[r2SCAN+rVV10] Ge2OCl2 (C2/m, no. 12): mass density = 3.24 g cm⁻³, cohesive energy = 3.77 eV atom⁻¹
[r2SCAN+rVV10] CsGeBr3 (Cmcm, no. 63): mass density = 4.35 g cm⁻³, cohesive energy = 3.09 eV atom⁻¹
[r2SCAN] NiCa2H6 (Fm-3m, no. 225): mass density = 2.80 g cm⁻³, cohesive energy = 3.06 eV atom⁻¹, electronic density of states at the Fermi level N(E_F) = 0.02 per eV per atom
[r2SCAN] NaGeTe (P4/nmm): mass density = 4.73 g cm⁻³, E_hull (compound itself excluded from the hull) = 383 meV/atom, cohesive energy = 2.65 eV atom⁻¹, electronic density of states at the Fermi level N(E_F) = 0.37 per eV per atom
[PBE] La2O2CN2 (P-3m1, no. 164): mass density = 4.94 g cm⁻³, E_hull (compound itself excluded from the hull) = -81 meV/atom, cohesive energy = 6.85 eV atom⁻¹
[r2SCAN] FeLi2F4 (P-1, no. 2): mass density = 3.45 g cm⁻³, E_hull (compound itself excluded from the hull) = 50 meV/atom, cohesive energy = 4.41 eV atom⁻¹
[r2SCAN] Mn4KAsS3 (Amm2, no. 38): mass density = 3.13 g cm⁻³, E_hull (compound itself excluded from the hull) = 36 meV/atom, cohesive energy = 3.82 eV atom⁻¹
[r2SCAN] VNaO2F2 (P2_1, no. 4): mass density = 3.15 g cm⁻³, E_hull (compound itself excluded from the hull) = -27 meV/atom, cohesive energy = 5.02 eV atom⁻¹
[r2SCAN] Ge (Fm-3m): mass density = 6.34 g cm⁻³, cohesive energy = 3.30 eV atom⁻¹, electronic density of states at the Fermi level N(E_F) = 0.43 per eV per atom; vs measured: Ge (Fd-3m): density 5.33 g/cm³ (300 K); Ge (diamond type, Fd-3m): cohesive energy 3.88 eV per atom (Born-Haber cycle)
[PBEsol] IrRu3 (Pm-3m, no. 221): mass density = 15.20 g cm⁻³, mean nearest-neighbor separation = 2.674 Å, lattice parameter a = 3.782 Å, Ir–neighbour distance averaged over the 12 closest atoms = 2.674 Å, Ru–neighbour distance averaged over the 12 closest atoms = 2.674 Å
[PBEsol] Cu3Au-type ZnPt3: mass density = 18.57 g cm⁻³, mean nearest-neighbor separation = 2.740 Å, lattice parameter a = 3.875 Å, avg. NN distance at the Zn site (12 neighbors) = 2.740 Å; vs measured: a = 3.893 Å (AuCu3 I type (L1_2))
[r2SCAN] Rh2PaLi (Fm-3m, no. 225): mass density = 10.83 g cm⁻³, cohesive energy = 5.29 eV atom⁻¹, electronic density of states at the Fermi level N(E_F) = 0.95 per eV per atom